RPBE predicts that the (001) surface of AuIn3As2Te2 (space group P-4m2) (remark: relaxed again to a volume 9% larger than its try's) has an adsorption energy of H by RPBE of 1.32 eV. r²SCAN+rVV10 predicts that TiSbS₄ (space group C2/m) has a volume of 21.7 Å³ per atom. DFT-LDA gives ZrSe₂I₂ (space group C2/m) a lowest optical phonon at the zone centre (negative if imaginary) of 46.65 cm⁻¹. HSE predicts that an In_As center in InAsS₃ (space group Cmc2₁) (remark: further charges may be stable) has a transition level above valence band (0/-2) of 1.09 eV and a transition level below conduction band (0/-2) of 0.41 eV.